## thallium samarium selenide (TlSmSe2) (R-3m, no. 166)
r2SCAN+rVV10 results
remark: 4f moments left out
net magnetic moment per f.u.: 0.00 μ_B

## lanthanum ruthenium osmium germanide (La2RuOsGe2) (P-4m2, no. 115)
DFT-r2SCAN results
net magnetic moment per f.u.: 0.00 μ_B